Calculated properties

| Crystal | Space group | Case | Functional | Remark | Result |
|---|---|---|---|---|---|
| tetragonal Ti8W | No. 139 | constrained to the V8W lattice | HSEsol | - | calculated band-gap energy 0.00 eV |
| 3C-SiC | F-43m | Al on Si's site next to O on C's site | HSE06 | shallow levels aren't counted | only stable charge state 1 e |